First-principles data

r2SCAN+rVV10 gives 1T-cobalt ditelluride an averaged Co self-IFC of 147 N/m and an averaged Te self-IFC of 115 N/m. DFT-r2SCAN predicts that interstitial Cl in amorphous Si4O5N2 (mean over sites) (remark: the same calculation in HSE06 failed its lab check in oxides; a learned potential made the glass) has a charge-state transition level (+/0) referenced to the VBM of 0.14 eV and a charge-state transition level (0/−) referenced to the VBM of 0.88 eV. DFT-PBEsol gives Ir3RhSr2 (space group R-3m) a DOS near E_F (about ±0.4 eV) of 1.018 states/eV per atom. rigid-ion Morse (force field) predicts that ilmenite magnesium metastannate has a lowest q = 0 optical phonon frequency ν_opt (minus sign if imaginary) of 166.2 cm⁻¹. DFT-r2SCAN gives Au2Mn2Pd3 (space group C2/m) a 3d orbital population per Mn atom (occupied states) of 5.4, an occupied Mn 3d band centre relative to E_F of -3.33 eV, a 4d orbital population per Pd atom (occupied states) of 9.4, an occupied Pd 4d band centre relative to E_F of -2.70 eV, a 5d orbital population per Au atom (occupied states) of 9.7 and an occupied Au 5d band centre relative to E_F of -4.76 eV. DFT-r2SCAN gives AuKNa2O2 (space group Pnnm) a lowest q = 0 optical phonon frequency ν_opt (minus sign if imaginary) of 53.53 cm⁻¹. PBE0 gives La4NiO8 (space group Cmmm) a computed energy band gap of 2.81 eV. r2SCAN+rVV10 predicts that Bi2Mg2Y (space group P-3m1) has a plasma frequency ω_p of 3.67 eV, an rms Fermi velocity ⟨v_F²⟩^(1/2) of 5.75 ×10⁵ m/s, a ρ_0 × λ of 22.4 ×10⁻¹⁶ Ω m², a minimum plasma frequency of 0.95 eV, a maximum plasma frequency of 4.44 eV and a ρλ along the most favorable axis of 15.4 ×10⁻¹⁶ Ω m². HISS gives AgGaMn2Te4 (space group I-42m) a net spin moment of 0.00 Bohr magnetons per atom. DFT-r2SCAN predicts that Au3Sr7 (space group P63mc) has an electron population outside the atomic regions per formula unit of 0.06. DFT-HSE06 gives sodium bisulfide (NaSH) (space group P4/nmm) a computed smallest direct gap of 4.37 eV. DFT-r2SCAN predicts that Al2Au2Bi (space group I4/mmm) has a density of states at the Fermi level with spin-orbit coupling of 0.31 per eV per atom. DFT-r2SCAN gives an isolated As impurity in Cu4Hf3Si2 (space group P-62m) (remark: it replaces Si; with a chemical potential of -1.57 eV for the replaced atom) a heat of solution with respect to the pure elemental solute of -1.71 eV. AM05 gives Ga3In2P3Se3 (space group Pmm2) a direction-averaged hole mass m_h (harmonic mean) of 0.393 m_e. DFT-HSE06 predicts that Ba4Fe2O10Pt (space group Cmce) has a computed smallest direct gap of 0.94 eV. DFT-r2SCAN predicts that a vacant O site paired with Hf at the Al position in sapphire (aluminium oxide) has a binding energy of the complex (energy cost of separating the pair) for Hf(Al) (q = -1) + Va(O) (q = -2) ⇌ (Hf(Al)–Va(O)) (q = -3) of 3.51 eV. r2SCAN with HSE06 band edges gives a vacant Mg site in forsterite (dimagnesium silicate) (space group Pnma) (4a site at (0, 0, 0)) (remark: further charges may be stable) a charge-state transition level (−/2−) referenced to the VBM of 2.85 eV and a charge-state transition level (−/2−) under the CBM of 3.85 eV. r2SCAN+rVV10 predicts that C2H2Cl2Cu2N3 (space group Pnna) has an electron band mass of 6.10 m_e. r2SCAN+rVV10 predicts that TiBi2 (space group I4/mcm) has a modulus of rigidity (G) of 42.1 GPa and a modulus of elasticity in tension of 107 GPa. r2SCAN+rVV10 predicts that Br6Cl2Os (space group P21/c) has a hole effective mass at 25° from the a* axis of 1.6 m_e and an effective mass of holes in the b direction of 2.1 m_e. DFT-r2SCAN gives Mg2Tm Laves phase an elastic modulus c11 of 85.9 GPa, an elastic modulus c12 of 31.6 GPa, an elastic modulus c13 of 22.9 GPa, an elastic modulus c33 of 94.4 GPa and an elastic modulus c44 of 24.3 GPa. r2SCAN shifted to the HSE06 gap gives copper germanium sulphide (Cu2GeS3) (space group Fdd2) a computed offset of the absorption onset above the band gap of 0.09 eV, a direct absorption edge (α = 10 μm⁻¹) of 1.88 eV, an α_dir(589 nm) of 15 per μm and a theoretical maximum power conversion efficiency of a 0.5 μm thick solar cell from direct absorption of 30.1 %. DFT-PBEsol predicts that Cu2Ge2STe3 (space group R3m) has a lowest q = 0 optical phonon frequency ν_opt (minus sign if imaginary) of -49.83 cm⁻¹. HSE06+BSE gives RaAlSiH (space group P3m1) a median optical transition energy of 2.918 eV.